Computed values

Br3 Cs4 H1 (Cmmm, orthorhombic), Te_{Br} (site 1 of 2), doped with 5.56% tellurium
functional: DD-RSH-CAM
calculated E_LUMO − E_HOMO: 3.222 eV
net μ_spin per cell: 1 Bohr magnetons
largest local magnetic moment (spin contribution): 0.594 Bohr magnetons

Mo1 S1 Se3 W1, Nb_{W} in a sheet, on 1 of 6 sublattice sites
functional: DFT-HSE06
calculated E_LUMO − E_HOMO: 0.000 eV

Ge10 Si1 Sn1 (P3m1, trigonal), neutral V_{Ge} (site 9 of 10), 48 atoms per supercell
functional: BEEF-vdW
calculated E_LUMO − E_HOMO: 0.000 eV

ordered InP0.625Sb0.375 (Pm, monoclinic), neutral O_{i}, 32 atoms per supercell
functional: DFT (LDA)
calculated E_LUMO − E_HOMO: 0.000 eV

Sr2CuZn2Sb3 (strontium copper zinc antimonide) (P63/mmc, hexagonal), neutral Zn_{i}, 48 atoms per supercell
functional: r²SCANh
calculated E_LUMO − E_HOMO: 0.025 eV

ordered SnSe1.5Te0.5 (Pm, monoclinic), Al_{Sn} (next to 5 Se and 1 Te), on 1 of 8 sublattice sites
functional: r²SCAN+D3(BJ)
calculated E_LUMO − E_HOMO: 0.000 eV

O8 Si1 Ti3 (P2/m, monoclinic), Bi_{Si}, on 1 of 4 sublattice sites
functional: DD-RSH-CAM
calculated E_LUMO − E_HOMO: 1.638 eV
net μ_spin per cell: 1 Bohr magnetons
largest local magnetic moment (spin contribution): 0.242 Bohr magnetons

Cd1 Hg3 Se3 Te1 (R3m, rhombohedral), I_{Te}, on 1 of 4 sublattice sites
functional: r²SCAN+rVV10
calculated E_LUMO − E_HOMO: 0.000 eV

Al1 Ga3 N2 P2 (Amm2, orthorhombic), Hg_{Al}, on 1 of 4 sublattice sites
functional: DFT-r2SCAN
calculated E_LUMO − E_HOMO: 0.000 eV

Li2SnF6 (P42/mnm), neutral F vacancy (site 1 of 2), 36-atom cell
functional: DD-RSH-CAM
calculated E_LUMO − E_HOMO: 4.991 eV
net μ_spin per cell: 1 Bohr magnetons
largest local magnetic moment (spin contribution): 0.466 Bohr magnetons

ScIn2AlN4 (P2/m), Ge substituting for Al, 1 in 4
functional: DFT (LDA)
calculated E_LUMO − E_HOMO: 0.000 eV

TiSe2 (titanium(IV) selenide), sheet
functional: DFT-HSE06
calculated E_LUMO − E_HOMO: 0.162 eV